Calculated properties

orthorhombic ordered Hf0.1875Zr0.8125 [Amm2] by r²SCAN -> energy above hull 29 meV/atom, cohesive energy 5.80 eV/atom, states at Fermi level 0.73 per eV per atom, unenhanced Sommerfeld coefficient 1.71 mJ/(mol K²), density 7.67 g/cm³, formation energy with spin-orbit coupling 0.010 eV/atom
trigonal Fe2Ga3 [P-3m1] by r²SCAN -> energy above hull 9 meV/atom, cohesive energy 3.67 eV/atom, states at Fermi level 0.30 per eV per atom, unenhanced Sommerfeld coefficient 3.60 mJ/(mol K²), density 7.24 g/cm³
CaFeTeO6 [P-31c] by r2SCAN+U (remark: Force constants that were fitted to randomly displaced supercells do give a clearly imaginary mode, which these waves may have missed) -> vibrational entropy (50 K) 9.0 J/(mol K), vibrational entropy (100 K) 36.9 J/(mol K), vibrational entropy (200 K) 102.6 J/(mol K), vibrational entropy (298 K) 162.0 J/(mol K), vibrational entropy (600 K) 294.3 J/(mol K), vibrational entropy (1000 K) 403.2 J/(mol K)
tetragonal PtNi2 [I41/amd], (001) face, 5.5 Å film by PBEsol+DMFT (remark: doubtful: the k-mesh, or the interpolation on it, may be too coarse) -> electronic heat capacity coefficient γ 56.10 mJ/(mol K²)
monoclinic KYbSiS4 [P21] by r²SCAN -> vibrational entropy (50 K) 28.0 J/(mol K), vibrational entropy (100 K) 79.1 J/(mol K), vibrational entropy (200 K) 162.4 J/(mol K), vibrational entropy (298 K) 221.2 J/(mol K), vibrational entropy (600 K) 335.3 J/(mol K), vibrational entropy (1000 K) 422.8 J/(mol K)
trigonal Fe2Rh [P-3m1] by r²SCAN -> energy above hull 2 meV/atom, cohesive energy 5.12 eV/atom, states at Fermi level 0.22 per eV per atom, unenhanced Sommerfeld coefficient 1.56 mJ/(mol K²), density 9.22 g/cm³
tetragonal MgFeGe [P4/nmm] by r²SCAN -> energy above hull 43 meV/atom, cohesive energy 3.58 eV/atom, states at Fermi level 0.41 per eV per atom, unenhanced Sommerfeld coefficient 2.91 mJ/(mol K²), density 5.28 g/cm³
tetragonal WRuAl [I4mm] by PBEsol+DMFT -> electronic heat capacity coefficient γ 3.375 mJ/(mol K²)
tetragonal YPt3Ga4 [P4/mmm] by r²SCAN -> energy above hull 42 meV/atom, cohesive energy 4.92 eV/atom, states at Fermi level 0.44 per eV per atom, unenhanced Sommerfeld coefficient 8.40 mJ/(mol K²), density 10.89 g/cm³, formation energy with spin-orbit coupling -0.835 eV/atom
tetragonal Hf4PtPd [P4/mmm], +1.2% uniaxial strain along [001] by PBEsol+DMFT -> electronic heat capacity coefficient γ 8.106 mJ/(mol K²)
rhombohedral Bi2InTe4 [R-3m] by r2SCAN+rVV10 -> energy above hull 35 meV/atom, cohesive energy 2.82 eV/atom, states at Fermi level 0.51 per eV per atom, unenhanced Sommerfeld coefficient 8.47 mJ/(mol K²), density 7.43 g/cm³, formation energy with spin-orbit coupling -0.233 eV/atom
monoclinic TiVSn2S8 [P2/m] by PBEsol+DMFT -> electronic heat capacity coefficient γ 32.27 mJ/(mol K²)
tetragonal ZrNbCN [P4/mmm] by PBEsol+DMFT -> electronic heat capacity coefficient γ 3.684 mJ/(mol K²)
orthorhombic ZrCo2P2 [Fmmm] by PBEsol+DMFT -> electronic heat capacity coefficient γ 20.690 mJ/(mol K²)
orthorhombic YMn6Ga6 [Imm2] by r²SCAN -> energy above hull 33 meV/atom, cohesive energy 3.43 eV/atom, states at Fermi level 0.49 per eV per atom, unenhanced Sommerfeld coefficient 15.1 mJ/(mol K²), density 6.79 g/cm³
YMg3 [Pm-3m] by r²SCAN -> energy above hull 27 meV/atom, cohesive energy 2.38 eV/atom, states at Fermi level 0.94 per eV per atom, unenhanced Sommerfeld coefficient 8.84 mJ/(mol K²), density 2.65 g/cm³
Zr2Ni2P3 [C2/m] by r²SCAN -> energy above hull 30 meV/atom, cohesive energy 5.55 eV/atom, states at Fermi level 0.36 per eV per atom, unenhanced Sommerfeld coefficient 6.02 mJ/(mol K²), density 6.19 g/cm³
orthorhombic CsGd2Ag3Te5 [Cmcm] by r2SCAN+rVV10 -> isochoric heat capacity (50 K) 164 J/(mol K), isochoric heat capacity (100 K) 235 J/(mol K), isochoric heat capacity (200 K) 264 J/(mol K), isochoric heat capacity (298 K) 270 J/(mol K), isochoric heat capacity (600 K) 273 J/(mol K), isochoric heat capacity (1000 K) 274 J/(mol K)
tetragonal MgRhIn4 [I4/mcm] by r²SCAN -> energy above hull 10 meV/atom, cohesive energy 3.09 eV/atom, states at Fermi level 0.43 per eV per atom, unenhanced Sommerfeld coefficient 6.06 mJ/(mol K²), density 7.50 g/cm³
Sc3Ni4Sn4 [Immm] by r²SCAN -> energy above hull 152 meV/atom, cohesive energy 4.40 eV/atom, states at Fermi level 0.57 per eV per atom, unenhanced Sommerfeld coefficient 14.9 mJ/(mol K²), density 7.08 g/cm³, formation energy with spin-orbit coupling -0.425 eV/atom
hexagonal CoCu3 [P-6m2], (11-20) face, 5.0 Å film by PBEsol+DMFT -> electronic heat capacity coefficient γ 65.88 mJ/(mol K²)
GeTa2O7 [Pnma] by PET-MAD, harmonic, on a structure that the potential relaxed and DFT didn't -> ratio of the lowest phonon gap's upper edge to its lower (1 if there is no gap) by a learned potential 1.02, zero-point energy by a learned potential 72.1 meV per atom, vibrational entropy at 298 K by a learned potential 191 J/(mol K)
YRhSi [Pnma] by r²SCAN -> energy above hull 0.0 meV/atom, cohesive energy 5.85 eV/atom, states at Fermi level 0.42 per eV per atom, unenhanced Sommerfeld coefficient 2.97 mJ/(mol K²), density 6.77 g/cm³
orthorhombic Zr3Pd [Cmcm] by r²SCAN -> energy above hull 25 meV/atom, cohesive energy 5.64 eV/atom, states at Fermi level 1.04 per eV per atom, unenhanced Sommerfeld coefficient 9.80 mJ/(mol K²), density 7.45 g/cm³